First-principles data

r²SCAN+U and HSE06 predicts that Ti3O5F in P-1, no. 2 has an ωLO,max of 846 cm-1.

r2SCAN predicts that the calcium ruthenium oxide CaRuO4 in P-1, no. 2 has an rms vibrational amplitude of calcium along a single axis at T = 298 K of 0.093 Å, an rms vibrational amplitude of ruthenium along a single axis at T = 298 K of 0.078 Å and an rms vibrational amplitude of oxygen along a single axis at T = 298 K of 0.100 Å.

RPBE predicts that honeycomb Na2IrO3 (remark: in its own antiferromagnetic order) has a magnetic moment of 0.0 Bohr magnetons per atom.

r²SCAN with spin–orbit coupling gives InSbSe in Pm, no. 6 (remark: The undoped crystal's own electrons and holes change the coefficient by 10 μV/K or more up to 10¹⁸ per cm³ at 900 K, and the second set's often at heavier doping and lower temperature too. Those values hang on the gap, and on giving electrons and holes the same relaxation time. r2SCAN usually makes a gap too narrow. HSE06 gives these bands a gap of 1.30 eV) a S (undoped, τ ∝ 1/DOS, 600 K) of -662 uV/K and a S (undoped, τ ∝ 1/DOS, 900 K) of -411 uV/K.

r2SCAN predicts that the tantalum sulfide Ta6S in P-1, no. 2 (T = 300 K) (remark: metallic, and in good metals electrons carry most of the heat; the lattice part leaves out scattering by electrons, so may be too high) has a κph of 7.0 W/mK, a lattice thermal conductivity κ_pure of isotopically pure material of 7.0 W/mK, a polycrystalline lattice thermal conductivity (100 nm grain size) of 4.1 W/mK, a lattice thermal diffusivity αL of 3.1 mm²/s, an isochoric volumetric heat capacity of 2.23 MJ/(m³ K) and a heat-capacity-weighted anharmonic phonon linewidth as a percentage of frequency of 0.71.

WC predicts that the (010) face of Sr2Ga2Al intermetallic in C2/m, no. 12 (slab thickness = 4.6 Å) (remark: doubtful) has a DOS near EF (about ±0.2 eV) of 0.572 states/eV per atom.

PBEsol gives the titanium gallium oxide Ti3GaO in Cmcm, no. 63 a formation energy per atom of -1.4 eV per atom.

r2SCAN predicts that the calcium manganese arsenide Ca2MnAs2 in Ibam, no. 72 has an elastic constant C44 of 31.2 GPa, an elastic constant C55 of 43.1 GPa and an elastic constant C66 of 28.5 GPa.